{"formula": "AgNi3InBi", "sg": "No. 187", "xc": "PET-OMat-S (machine-learned potential)", "conventional cell volume (Z = 1) [Å³]": 98.59}
{"formula": "LuIr3Sn2", "sg": "No. 74", "xc": "r2SCAN", "conventional cell volume [Å³]": 471.4, "number of atoms in the cell": 24}
{"formula": "CdFe2O4", "sg": "No. 141", "xc": "PET-OMat-S (machine-learned potential)", "remark": "doubtful", "conventional cell volume [Å³]": 344.6, "number of atoms in the cell": 28}
{"formula": "YWF6", "sg": "No. 225", "xc": "HSE06", "conventional cell volume [Å³]": 595.7, "number of atoms in the cell": 32}
{"formula": "Au3Ag", "sg": "No. 25", "xc": "PBEsol", "cell volume V (Z = 1) [Å³]": 67.67}
{"formula": "NaCP", "sg": "No. 9", "xc": "r2SCAN", "unit cell volume [Å³]": 273.2, "number of atoms in the cell": 12, "volume per atom [Å³]": 22.76}
{"formula": "Co6TaGeSi", "sg": "No. 174", "xc": "PBEsol", "unit cell volume [Å³]": 102.9, "number of formula units Z": 1, "volume per atom [Å³]": 11.44}
{"formula": "Pt5NiZn4", "sg": "No. 123", "xc": "BEEF-vdW", "unit cell volume [Å³]": 146.6, "number of formula units Z": 1}
{"formula": "Li2SnS3", "sg": "No. 15", "xc": "r2SCAN", "cell volume (48 atoms) [Å³]": 876.0}
{"formula": "NbPt2", "sg": "No. 139", "xc": "r2SCAN", "unit cell volume (Z = 2) [Å³]": 97.38, "volume per atom [Å³]": 16.23}
{"formula": "Mg2CdSc6In3", "sg": "No. 12", "xc": "PBEsol", "volume of the unit cell [Å³]": 519.7, "number of formula units Z": 2}
{"formula": "MnNiAs", "sg": "No. 216", "xc": "SevenNet-0 (machine-learned potential)", "unit-cell volume [Å³]": 173.6, "number of atoms in the cell": 12}
{"formula": "zinc-blende SiC", "xc": "PBE+D3(BJ)", "volume of the unit cell [Å³]": 82.77, "number of atoms in the cell": 8, "volume per atom [Å³]": 10.35}
{"formula": "GaAlN2", "sg": "No. 115", "xc": "PET-OMat-S (machine-learned potential)", "unit cell volume [Å³]": 89.54, "number of formula units Z": 2}
{"formula": "Ce2CuMnS5", "sg": "No. 36", "xc": "r2SCAN", "unit cell volume [Å³]": 718.6, "number of formula units Z": 4}
{"formula": "In5GaP4Sb2", "sg": "No. 8", "xc": "r2SCAN", "volume of the unit cell [Å³]": 662.5, "number of atoms in the cell": 24}
{"formula": "Sr4SnTe5", "sg": "I4/mmm", "xc": "r2SCAN+rVV10", "unit cell volume [Å³]": 722.0, "number of formula units Z": 2, "volume per atom [Å³]": 36.10}
{"formula": "Co2Al5", "sg": "No. 194", "xc": "OFR2", "conventional cell volume [Å³]": 376.0, "number of atoms in the cell": 28}
{"formula": "V2RhIr", "sg": "No. 38", "xc": "r2SCAN", "unit cell volume (Z = 2) [Å³]": 108.1}
{"formula": "Ba2B10O17", "sg": "P-1", "xc": "revTPSS", "remark": "it relaxed far from the starting structure", "volume of the conventional unit cell [Å³]": 639.7, "number of formula units Z": 2, "volume per atom [Å³]": 11.03}
{"formula": "Tl2Pt3SnS6", "sg": "No. 164", "xc": "r2SCAN", "conventional cell volume (12 atoms) [Å³]": 282.6}
{"formula": "Y3AgZn2", "sg": "No. 123", "xc": "r2SCAN+SOC", "unit-cell volume [Å³]": 138.0, "number of atoms in the cell": 6}
{"formula": "Ag3ZrSe4", "sg": "No. 42", "xc": "HSE06", "cell volume V [Å³]": 889.3, "number of atoms in the cell": 32, "volume per atom [Å³]": 27.79}
{"formula": "LiBeB5As", "sg": "Cmce", "xc": "r2SCAN+rVV10", "unit cell volume (64 atoms) [Å³]": 597.1}
{"formula": "VGeP", "sg": "No. 129", "xc": "HISS", "conventional cell volume [Å³]": 81.67, "number of atoms in the cell": 6, "volume per atom [Å³]": 13.61}
{"formula": "GaPO4", "sg": "No. 74", "xc": "r2SCAN", "unit cell volume [Å³]": 840.2, "number of formula units Z": 12}
{"formula": "Y3CoAl3Si2", "sg": "P-62m", "xc": "r2SCAN+rVV10", "cell volume V [Å³]": 167.9, "number of formula units Z": 1, "volume per atom [Å³]": 18.66}
{"formula": "GdMnSi", "sg": "No. 129", "xc": "r2SCAN+rVV10", "unit cell volume (6 atoms) [Å³]": 117.3}
{"formula": "PbZrO3", "sg": "No. 38", "xc": "LDA", "cell volume V [Å³]": 141.1, "number of atoms in the cell": 10}
{"formula": "Cs2NpCl6", "sg": "No. 225", "xc": "MACE-MPA-0+D3(BJ) (machine-learned potential)", "cell volume V (Z = 4) [Å³]": 1199, "volume per atom [Å³]": 33.29}
{"formula": "Sc8Ti7N14", "sg": "C2/m", "xc": "r2SCAN", "volume of the unit cell [Å³]": 625.8, "number of formula units Z": 2}
{"formula": "Ag3Cu3Sn2", "sg": "Pmm2", "xc": "PET-MAD-S 1.6 (machine-learned potential)", "cell volume [Å³]": 132.3, "number of formula units Z": 1}